Computed values

KLi2SbCl6 (R-3) by r2SCAN+rVV10 => hole effective mass in the ab plane 4.0 m₀, effective mass of holes in the c direction 26 m₀
monoclinic BaO₆Sr₂U (Pc) by DFT (r2SCAN) => mh* along b 3.3 m₀, hole band mass in a direction inclined at 2° to [100] 3.3 m₀, effective mass of holes at 2° to the ab-plane normal 7.2 m₀
NiCo3O8 (Cmc21) by r2SCAN+U => effective mass of holes in the c direction 3.3 m₀, hole effective mass along the a axis 20 m₀
tetragonal Au₂BaS₂ (I4₁/amd) by r2SCAN+rVV10 => hole effective mass in the ab plane 0.59 m₀, effective mass of holes in the c direction 2.6 m₀
β-sodium titanium(III) diphosphate by r2SCAN+U => mh* along b 5.6 m₀
BaSe2 (Cm) by r2SCAN+rVV10 => mh* along b 0.78 m₀, hole effective mass along the a axis 0.88 m₀, hole effective mass perpendicular to the ab plane 26 m₀
Rb5O2F (Cmcm) by r2SCAN+rVV10 => hole effective mass along the a axis 3.2 m₀, mh* along b 45 m₀, effective mass of holes in the c direction 49 m₀
monoclinic CaO₄PTl (P2₁/m) by r2SCAN+rVV10 => mh* along b 2.3 m₀, hole effective mass along a direction 9° from [101] 3.2 m₀, hole effective mass along a direction 6° from [101̄] 12 m₀
monoclinic CsTmP₄O₁₂·6H₂O (C2/c) by DFT (r2SCAN) => effective mass of holes in the c direction 4.1 m₀, mh* along b 32 m₀, effective mass of holes normal to the (100) plane 43 m₀
trigonal B₂F₂O₃Sn (P31m) by DFT (r2SCAN) => hole effective mass in the ab plane 2.6 m₀, effective mass of holes in the c direction 1.0 m₀
InVBr3 (Pnma) by r2SCAN+U+rVV10 => hole effective mass along the a axis 1.2 m₀, mh* along b 1.9 m₀, effective mass of holes in the c direction 3.1 m₀
orthorhombic CdP₂Rb₂Sr (Pmc2₁) by r2SCAN+rVV10 => effective mass of holes in the c direction 0.78 m₀, hole effective mass along the a axis 1.0 m₀, mh* along b 37 m₀